Computed values

Crystal	Space group	System	Functional	Remark	Result
CoTi$_3$Sn$_2$(PO$_4$)$_6$	P1	-	HSE	-	highest Co on-site moment magnitude within atom-centered spheres 2.62 μ_B
ZnSnBi2	I-42d	(102) surface	r2SCAN+rVV10	-	workfunction 4.29 eV
hexagonal delafossite copper scandium oxide	-	substitutional F impurity at the O site	r2SCAN with HSE06 band edges	further charges may be stable	transition level ε(+1/-1) measured from the VBM 2.51 eV; transition level ε(+1/-1) measured down from the CBM 1.16 eV
Cr$_4$ZrSe$_8$ (chromium zirconium selenide)	P$\bar{3}$m1	(0001)-plane biaxial strain: +2.25%	OFR2	-	density of states within about 0.4 eV of the Fermi energy 0.342 states/eV per atom; degree of spin polarisation around E$_F$ 60.44 %; largest atomic spin magnetic moment 2.924 μ_B
silicon diselenide	P2$_1$/c	Si self-interstitial	r2SCAN+rVV10 with HSE06 band edges	-	free-to-bound emission linewidth at room temperature (electron capture in charge state +1) 0.41 eV
Be-Fe-Pb compound Be$_4$FePb	F$\bar{4}$3m	-	r²SCAN	-	mass density 7.788 g/cm3; average nearest-neighbor distance ⟨d$_{NN}$⟩ 2.338 angstrom; lattice parameter along the a axis 6.342 angstrom; mean Pb-site bond distance (CN = 16) 2.663 angstrom
HfTiO4	P-421m	+1% biaxial strain in the (001) plane, other dimensions held	r²SCAN	-	directional harmonic mean hole mass ⟨1/m$_h$*⟩⁻¹ 2.433 m_0
W-Mo-Ru-Co compound WMoRuCo	Pmm2	-	GGA-PBEsol	-	computed energy band gap 0.00 eV
TmCrTeO$_6$	P$\bar{3}$1c	-	r2SCAN+U shifted to the HSE06 gap	4f levels left out	direct absorption edge (α = 1 μm⁻¹) 4.83 eV; computed offset of the absorption onset above the band gap 0.35 eV; direct absorption edge (α = 10 μm⁻¹) 4.99 eV; optical absorption coefficient for vertical transitions at a wavelength of 589 nm 0.00 per μm; photovoltaic efficiency limit of a 0.5 μm film from direct optical transitions 0.0 %
Ag$_2$PoS$_3$	Cc	-	r²SCAN	-	atomic volume 22.9 A^3/atom
KAmHfZrO$_6$	Cm	-	r²SCAN	-	magnetic moment at the Am site 5.44 μ_B
niobium(V) oxide	P2$_1$2$_1$2$_1$	-	r²SCAN	-	electron Fröhlich coupling constant 6.11; average energy of the polar longitudinal-optic modes 81 meV
Ba-Pt-Au compound Ba$_8$PtAu$_3$	C222	-	r²SCAN	metallic, and in good metals electrons carry most of the heat	B/G ratio 1.91; v$_l$ 2.16 km/s; transverse sound velocity 1.20 km/s; average sound velocity 1.33 km/s; Debye characteristic temperature 108 K; κ$_{min}$ 0.19 W/m·K
Ti5Si2Te2	Cmce	-	r²SCAN	-	mean Ti Bader volume 11.4 Å³; mean Si Bader volume 20.9 Å³; mean Te Bader volume 30.1 Å³
Ba-Pd-Sn compound BaPdSn	P2$_1$3	-	r²SCAN	-	heat of formation -0.82 eV/atom
Zr-Au-In compound Zr$_2$Au$_6$In	C2/m	-	r²SCAN	-	bulk resistivity times mean free path along the axis where the product is largest 27.9 ×10⁻¹⁶ Ω m²
Sc$_3$N$_2$S	P$\bar{3}$m1	-	r²SCAN	-	unscreened plasma frequency 3.84 eV; r.m.s. Fermi speed 6.17 ×10⁵ m/s; product of electrical resistivity ρ and carrier mean free path λ 20.8 ×10⁻¹⁶ Ω m²; lowest Drude plasma frequency 1.75 eV; largest principal plasma frequency 4.54 eV; electrical resistivity times electron mean free path (ρ·λ) for transport along the best axis 15.0 ×10⁻¹⁶ Ω m²
CuSb2F12	P-1	-	r2SCAN+rVV10	without LO-TO splitting	highest Γ-point phonon frequency 706 cm-1
Zr-Fe-Al compound Zr$_6$FeAl$_2$	P$\bar{6}$2m	-	MACE-MPA-0 (machine-learned potential)	-	heat of formation -0.32 eV/atom
SrGeOS$_2$	P2$_1$2$_1$2$_1$	-	r²SCAN	-	mean Bader charge on strontium atoms 1.62 e; mean Bader charge on germanium atoms 1.91 e; mean Bader charge on oxygen atoms -1.33 e; mean Bader charge on sulfur atoms -1.10 e
K$_4$PtAs$_2$ (potassium platinum arsenide)	R$\bar{3}$m	at 300 kelvin	r2SCAN+rVV10	-	wavenumber below which modes carry 50% of the heat in a polycrystal with 100 nm grains 32 cm-1; wavenumber below which modes carry 90% of the heat in a polycrystal with 100 nm grains 77 cm-1
C$_6$H$_{18}$AsO$_6$P$_3$S$_6$	P$\bar{1}$	-	r2SCAN+rVV10	-	mean Bader charge on carbon atoms 0.41 e; mean Bader charge on hydrogen atoms 0.06 e; mean Bader charge on arsenic atoms 1.00 e; mean Bader charge on phosphorus atoms 2.84 e; mean Bader charge on oxygen atoms -1.36 e; mean Bader charge on sulfur atoms -0.83 e
LaPt$_3$B (lanthanum platinum boride)	Pm$\bar{3}$m	-	BLYP	-	atomic volume 18.4 A^3/atom
HgSnF$_6$ (mercury tin fluoride)	R$\bar{3}$	-	r²SCAN	-	distance to the convex hull 0.0 meV atom⁻¹; E$_{coh}$ 3.42 eV/atom; mass density 5.92 g/cm3; formation enthalpy with spin-orbit coupling -2.287 eV/atom